Computed values

At the r2SCAN meta-GGA level, Ca₃AgIn₂(110) surface (P4/mmm) (5.2 Å film) (remark: doubtful) shows a WF of 2.95 eV.
At the HSE06 hybrid DFT level, Tl₂Tm₂PaS₆ (C2/m) (remark: 4f levels left out) shows a computed band gap of 2.00 eV.